First-principles data

Formula, Space group, Functional, Result
MgCu2-type V₂Zr, -, WC, unit-cell volume 384.1 Å³; number of atoms in the cell 24
Ge₄Se₃S, Cmc2₁, rev-vdW-DF2, volume of the unit cell 732.1 Å³; number of formula units Z 4
PtRhRu₂, P3m1, SevenNet-0 (machine-learned potential), conventional cell volume (Z = 2) 116.3 Å³; volume per atom 14.53 Å³
Cs4MoO5, I4, DFT (r2SCAN), cell volume 466.2 Å³; number of formula units Z 2; volume per atom 23.31 Å³
CaAs2P, P-1, r2SCAN+rVV10, unit cell volume 176.2 Å³; number of formula units Z 2
Pb₃Sr, Pm3̄m, DFT (r2SCAN), unit cell volume 125.4 Å³; number of atoms in the cell 4; volume per atom 31.34 Å³
dicobalt germanide, P3̄m1, DFT (r2SCAN), cell volume V 68.88 Å³; number of atoms in the cell 6
MnZn₄O₅, Cm, r2SCAN+U, conventional cell volume 484.4 Å³; number of atoms in the cell 40
Al₂PAs, P4̄m2, PBEsol+D3(BJ), unit-cell volume 84.67 Å³; number of formula units Z 1; volume per atom 21.17 Å³
ZrMgK₂Se₄, P2/m, DFT-PBEsol, conventional cell volume (8 atoms) 204.9 Å³
rock-salt hafnium monoboride, Fm3̄m, DFT-PBEsol, cell volume (8 atoms) 110.0 Å³; volume per atom 13.75 Å³
Bi₂RbNaS₄, C2, DFT-PBEsol, conventional cell volume 447.2 Å³; number of atoms in the cell 16
CuCaO₂, Cmmm, DFT-PBEsol, unit cell volume 91.80 Å³; number of atoms in the cell 8
CrAg₅F₈, P2₁/c, DFT (r2SCAN), unit cell volume 404.0 Å³; number of atoms in the cell 28
GaInN₂, R3̄m, DFT-PBEsol, "cell volume V (hexagonal axes, 12 atoms) 131.8 Å³; volume per atom 10.98 Å³"
fcc aluminium, -, DFT (LDA), unit-cell volume 63.31 Å³; number of atoms in the cell 4
Al₁₉Zn₂₀Sb₃As₂₀S₁₈, Cm, r2SCANh, volume of the unit cell 3485 Å³; number of atoms in the cell 160
rock-salt stannous telluride, -, DFT-PBEsol, cell volume (8 atoms) 247.0 Å³
NbTi₃HfN₅, Cm, DFT (r2SCAN), cell volume V 204.8 Å³; number of atoms in the cell 20
Ti4N5, I4/m, r2SCAN+rVV10, cell volume V 182.0 Å³; number of formula units Z 2
NiCoV₆, Pm3̄, DFT (r2SCAN), unit cell volume (8 atoms) 98.88 Å³
SnGeSiO6, P42nm, hybrid DFT (HSE06), unit cell volume (18 atoms) 172.6 Å³
β-tin elemental silicon, I4₁/amd, DFT (r2SCAN), unit cell volume 61.08 Å³; number of atoms in the cell 4; volume per atom 15.27 Å³
PuAg₂K₂S₄, C2/m, DFT (r2SCAN), volume of the conventional unit cell 438.1 Å³; number of atoms in the cell 18
half-Heusler NbIrGe, F-43m, hybrid DFT (HSE06), unit cell volume 212.0 Å³; number of atoms in the cell 12
WFeO₃N, P1̄, r2SCAN+U, conventional cell volume 130.0 Å³; number of formula units Z 2
BaTiS3, P3m1, DFT-PBEsol, conventional cell volume 114.7 Å³; number of formula units Z 1
pyrochlore scandium pyrosilicate, -, vdW-DF, unit cell volume 845.7 Å³; number of formula units Z 8
zinc telluride, R3m, bond-order (force field), cell volume V (hexagonal axes) 164.3 Å³; number of formula units Z 3
NdBeB2ON3, P31c, DFT (r2SCAN), conventional cell volume (16 atoms) 151.5 Å³; volume per atom 9.470 Å³
NbVO₅, Pmc2₁, DFT-PBE, volume of the conventional unit cell (14 atoms) 225.0 Å³
TiAlFeO₅, Cmc2₁, r2SCAN+U, unit-cell volume 346.2 Å³; number of formula units Z 4